DFT results

tetragonal ScMg$_2$Co in No. 99
functional: r²SCAN
distance to the convex hull: 76 meV/atom
cohesive energy E$_c$: 3.12 eV atom⁻¹
density of states at the Fermi level: 0.42 per eV per atom
unrenormalised electronic heat capacity coefficient: 3.92 mJ/(mol K²)
density: 3.31 g/cm3

monoclinic KNiMnS$_3$ in No. 11
functional: r²SCAN
distance to the convex hull: 64 meV/atom
cohesive energy E$_c$: 3.84 eV atom⁻¹
density of states at the Fermi level: 0.21 per eV per atom
unrenormalised electronic heat capacity coefficient: 3.00 mJ/(mol K²)
density: 3.18 g/cm3

tetragonal Ta$_2$Ni$_4$Al$_3$Ge$_3$ in No. 139
functional: PBEsol+DMFT
γ$_{el}$: 9.25 mJ/(mol K²)

tetragonal ScIr$_2$Zn in No. 123
functional: r²SCAN
distance to the convex hull: 39 meV/atom
cohesive energy E$_c$: 5.61 eV atom⁻¹
density of states at the Fermi level: 0.56 per eV per atom
unrenormalised electronic heat capacity coefficient: 5.32 mJ/(mol K²)
density: 13.75 g/cm3
formation energy with SOC: -0.656 eV atom⁻¹